Computed values

r2SCAN+rVV10 run on C36H30Br2MnO2P2 (No. 1) finished: magnetic moment = 0.07 μB per atom
r2SCAN run on Sc4TiN5 (scandium titanium nitride) (No. 166) finished: magnetic moment = 0.00 μB per atom
HSE06 run on Pd-Ni compound Pd2Ni (No. 139), spins alternating (110) planes (remark: doubtful: the run may have ended in a false, metastable or unconverged electronic or spin state) finished: magnetic moment = 0.00 μB per atom
rVV10 run on Ti-Fe-Ir compound TiFe4Ir (No. 216), -2.4% uniaxial strain along [001] finished: magnetic moment = 1.18 μB per atom
PBE+D3 run on BaMn2P2 (barium manganese phosphide) (No. 139) finished: magnetic moment = 0.57 μB per atom
LAK run on hexagonal AlCe3 (remark: in its own antiferromagnetic order) finished: magnetic moment = 0.00 μB per atom
LDA run on cobaltous iodide, 2D sheet, on the lattice of CdI2 finished: magnetic moment = 0.35 μB per atom
r2SCAN run on B2 osmium monosilicide finished: magnetic moment = 0.00 μB per atom
r2SCAN+rVV10 run on AsSc4Te3 (No. 139) finished: magnetic moment = 0.00 μB per atom
r2SCAN run on Sr2YF8 (strontium yttrium fluoride) (No. 2) finished: magnetic moment = 0.00 μB per atom
PBEsol run on Mn-Ir-Al compound MnIr4Al5 (No. 123) finished: magnetic moment = 0.13 μB per atom
HSE06 run on In2MnZr2Se6 (indium manganese zirconium selenide) (No. 12), (110)-oriented surface, 10.9 Å film finished: magnetic moment = 0.45 μB per atom
PBEsol run on cubic Sr2NiWO6 (Fm-3m) finished: magnetic moment = 0.20 μB per atom
r2SCAN run on SrHgF6 (strontium mercury fluoride) (No. 166) finished: magnetic moment = 0.00 μB per atom
r2SCAN+rVV10 run on C22H36MnN6O12 (No. 2) finished: magnetic moment = 0.06 μB per atom
r2SCANh run on HI2Nd (No. 194), +1.5% shear strain between [11-20] and [0001] finished: magnetic moment = 0.75 μB per atom